Task: estimate the HSE06 result for Ni₈CoMn₂Fe (space group P3̄1m).
Answer: conventional cell volume (Z = 1) 143.3 Å³

Q: What does PBEsol give for Al₂MoTi (space group Imm2)?
A: The conventional cell volume (Z = 2) is 122.4 Å³.